Calculated properties

Ca8MgN4 (I4/m)
functional: r2SCAN
plasma frequency: 2.20 eV
v_F,rms: 4.40 ×10⁵ m/s
product of electrical resistivity ρ and carrier mean free path λ: 47.4 ×10⁻¹⁶ Ω m²
minimum plasma frequency: 0.54 eV
Drude plasma energy (maximum over directions): 3.74 eV
ρλ product along the best axis: 16.7 ×10⁻¹⁶ Ω m²

Sc₅YN₆ (P2/m, #10)
functional: r2SCAN
computed band gap E_g: 0.3 eV

Ti₂MoPt (Fm-3m, #225)
functional: r2SCAN
volume: 15 Å³/atom

Sr₃Rh₇Sn₂ (R-3m, #166)
functional: r2SCAN
reflectivity at 450 nm: 55 %
reflectivity at 550 nm: 60 %
reflectivity at 633 nm: 62 %
reflectivity at 650 nm: 63 %

LaAlMoO₆ (P312, #149)
functional: r2SCAN
elastic modulus c11: 276 GPa
elastic modulus c12: 133 GPa
elastic modulus c13: 96.4 GPa
elastic modulus c33: 188 GPa
elastic modulus c44: 51.0 GPa
elastic modulus c15: -30.2 GPa

ordered WS₁.₄Se₀.₆, S-site Sb (site 3 of 7) in a sheet, 1 in every 14 substituted
functional: HISS
ionization potential (IP): 5.8 eV

Au₄In₂BiSb (I4/mmm, #139)
functional: r2SCAN
shortest Au–Sb bond length: 2.82 angstrom
shortest Au–Bi bond length: 2.87 angstrom
shortest Au–In bond length: 2.87 angstrom

BaPt₂Bi₂ (P2₁/m, #11)
functional: r2SCAN+rVV10
principal EFG component V_zz at the Ba site: 3.80 ×10²¹ V/m²
asymmetry parameter of the electric field gradient at Ba: 0.77
magnitude of e²qQ/h at the Ba site: 21.7 MHz
highest ν_NQR(Ba): 11.9 MHz

SrLa2Ga6 (P6/mmm), (30-32) surface
functional: r2SCAN
surface formation energy: 1.1 J/m2

Pd₂AgAu₉ (P4/mmm, #123)
functional: r2SCAN
interband contribution to ε_2 at 3 eV: 8.2
interband contribution to ε_2 at 5 eV: 5.0

ordered WGe₀.₂₅Si₁.₇₅ (P4mm, #99)
functional: PBEsol
K_0: 227 GPa

Zr₃Te (I-4, #82)
functional: r2SCAN
Zr 4d electron count per atom (filled states): 3.2
Zr 4d-band center vs. E_F (occupied states): -1.58 eV
Te 5s electron count per atom (filled states): 1.6
Te 5s-band center vs. E_F (occupied states): -13.15 eV
Te 5p electron count per atom (filled states): 4.1
Te 5p-band center vs. E_F (occupied states): -5.15 eV

Co₃Ni₂Ir₂ (C2/m, #12)
functional: r2SCAN
magnetization: 1.28 T
spin polarization P at the Fermi energy: -60 %

NaYbS2 (R-3m)
functional: RPBE
formation energy: -1.5 eV per atom

Fr₂LuAgI₃Br₃ (Fmm2, #42)
functional: r2SCAN+SOC
remark: doubtful
harmonic mean of the directional hole effective masses: 0.628 m_0

Cu₃OF₅ (Pc, #7)
functional: r2SCAN
splitting between the top valence band and the next same-spin band: 0.01 eV